Simulation summary

With r²SCAN, we obtain for the titanium vanadium nitride TiVN (P4/nmm) a mean atomic volume of 11.0 Å3/atom. With r²SCAN with HSE06 band edges, we obtain for Cd on the Ag site (Cd(Ag)) in Ag1 Cd1 Cu1 S4 Si1 (I-4) (at the allowed chemical potentials that minimize its formation energy) a formation energy E_f of the defect with charge +1 for a Fermi level at the top of the valence band of -0.59 eV, a formation energy E_f of the defect with charge 0 for a Fermi level at the top of the valence band of 1.49 eV and a formation energy E_f of the defect with charge -1 for a Fermi level at the top of the valence band of 4.16 eV. Calculations on P-6m2 WN(0001) on R-3c CaCO3(0001) with r²SCAN+rVV10 (remark: this method failed a lab check: work of separation) yield an ideal work of separation of 1.65 J m⁻². With r²SCAN, we obtain for TaNi5Pt6 intermetallic (Cmmm) a mean atomic volume of 13.6 Å3/atom. Calculations on C7H5N5 (P2_1/m) with r²SCAN+rVV10 yield a mean Bader effective charge Q_B of C of 0.69 e, a mean Bader effective charge Q_B of H of 0.11 e and a mean Bader effective charge Q_B of N of -1.09 e. With r²SCAN+rVV10 with HSE06 band edges, we obtain for the orthorhombic Ba2PdF6(100)/stannite Cu2CdGeTe4(001) interface a VBO (Ba2PdF6 relative to Cu2CdGeTe4) of -2.86 eV and a CBO (Ba2PdF6 relative to Cu2CdGeTe4) of 0.637 eV. With r²SCAN, we obtain for Ca6 H1 N1 Sn2 (Fm-3m) (300 K) a frequency at 50% cumulative lattice thermal conductivity of 61 cm^-1 and a frequency at 90% cumulative lattice thermal conductivity of 144 cm^-1. Calculations on the cesium neptunium selenide CsNpSe3 (Pm-3m) with r²SCAN+rVV10 yield an on-site magnetic moment m_Np of 2.81 μ_B and an on-site magnetic moment m_Se of -0.27 μ_B.